Computed values

Ca2Zn4Al3Ga (C222) by PET-OMAD-S (machine-learned potential) -> cell volume 370.8 Å³, number of formula units Z 2
Bi₂I₄O₁₃ (P2₁2₁2₁) by r2SCAN+rVV10 -> cell volume 1169 Å³, number of formula units Z 4